Simulation summary

According to LDA, trigonal Ga₄NP₃ in #156 has a unit-cell volume of 142.4 Å³, a number of formula units Z of 1 and a volume per atom of 17.80 Å³.

At the r2SCAN+rVV10 level, orthorhombic KBaHgSeSF in #59 shows a unit cell volume of 305.9 Å³ and a number of formula units Z of 2.

According to PBE+D3, BiSb in P63mc has a unit cell volume (4 atoms) of 165.5 Å³.

At the r2SCAN level, monoclinic SrCu₂SiSe₂Te₂ in #5 shows a unit cell volume of 417.1 Å³ and a number of formula units Z of 2.

According to r2SCAN, monoclinic SrCu₂F₆ in #12 has a unit-cell volume (18 atoms) of 257.6 Å³ and a volume per atom of 14.31 Å³.

At the MACE-MPA-0 (machine-learned potential) level, A15 Mo₃Ga in #223 shows a cell volume V (Z = 2) of 122.9 Å³.

At the r2SCAN level, hexagonal Sr₂CoTaO₆ in #194 shows a unit-cell volume (40 atoms) of 486.4 Å³.

According to revPBE, orthorhombic Zr₃SiO₈ in #71 has a volume of the unit cell (24 atoms) of 286.2 Å³.

According to MACE-MPA-0 (machine-learned potential), tetragonal TiCoPtAl in #99 has a cell volume of 55.53 Å³ and a number of formula units Z of 1.

At the PBEsol level, monoclinic FeCoPd₄Si₁₀ in #12 shows a cell volume V (Z = 2) of 413.3 Å³.

According to r2SCAN, ErZr2TaRu4 in P4/mmm has a cell volume V of 137.4 Å³, a number of formula units Z of 1 and a volume per atom of 17.18 Å³.

According to r2SCAN+U, triclinic Co₈OsO₄(SO₄)₇ in #1 has a unit cell volume (48 atoms) of 543.8 Å³.

According to r2SCAN, monoclinic ordered AlP₀.₅As₀.₅ in #12 has a conventional cell volume (16 atoms) of 358.7 Å³.

At the r2SCAN level, CuScTe2 in I-42d shows a unit-cell volume of 486.9 Å³ and a number of atoms in the cell of 16.

According to PBEsol, CoP in Pnma has a unit cell volume of 88.45 Å³ and a number of atoms in the cell of 8.

According to r2SCAN, monoclinic Si₂CGe in #8 has a unit cell volume (Z = 6) of 363.3 Å³.

At the SevenNet-0+D3(BJ) (machine-learned potential) level, LiBiHf2O6 in P4/mmm shows a unit cell volume (10 atoms) of 135.2 Å³.

According to PBEsol, Cu2InScO4 in P-3m1 has a volume of the unit cell of 105.0 Å³ and a number of formula units Z of 1.

At the SCAN+rVV10 level, rhombohedral MgCN₂ in #166 shows a cell volume (hexagonal axes, Z = 3) of 127.6 Å³.

At the SevenNet-l3i5 (machine-learned potential) level, VNb2Rh3 in P4/mmm shows a unit cell volume of 91.50 Å³, a number of atoms in the cell of 6 and a volume per atom of 15.25 Å³.

According to PET-OMat-S (machine-learned potential), MnFeCoNi in I-4m2 has a unit cell volume of 88.56 Å³, a number of atoms in the cell of 8 and a volume per atom of 11.07 Å³.

At the GAM level, monoclinic ordered InP₀.₅As₀.₅ in #11 shows a cell volume V of 234.5 Å³ and a number of atoms in the cell of 8.

According to PBE, tetragonal ScFeCo in #91 has a unit cell volume of 169.1 Å³ and a number of formula units Z of 4.

At the r2SCAN level, cubic La₄NiAl in #216 shows a unit cell volume of 2745 Å³ and a number of atoms in the cell of 96.

At the PBEsol level, rhombohedral Mg₃Cd₂Se₅ in #166 shows a conventional cell volume (hexagonal axes) of 633.9 Å³, a number of formula units Z of 3 and a volume per atom of 21.13 Å³.

At the PET-OMat-S+D3(BJ) (machine-learned potential) level, triclinic In₃As₂Sb in #1 shows a unit cell volume of 368.0 Å³ and a number of formula units Z of 2.

According to HSEsol, cubic ZrPtSn in #216 has a unit cell volume of 251.4 Å³ and a number of atoms in the cell of 12.

At the PBE level, tetragonal Hf₂TiSiO₈ in #119 shows a volume of the unit cell of 279.7 Å³, a number of formula units Z of 2 and a volume per atom of 11.65 Å³.

According to MACE-MPA-0 (machine-learned potential), LaCuOSe in P4/nmm has a unit cell volume (Z = 2) of 147.2 Å³ and a volume per atom of 18.40 Å³.

According to MACE-MPA-0 (machine-learned potential), Ca3Ag2Ge in P4/mmm has a volume of the unit cell of 151.0 Å³ and a number of atoms in the cell of 6.

According to LDA, tetragonal YLuAl₂O₆ in #121 has a unit-cell volume (Z = 2) of 192.9 Å³.

According to PBEsol, cubic IrRh₃ in #221 has a unit cell volume (4 atoms) of 54.85 Å³ and a volume per atom of 13.71 Å³.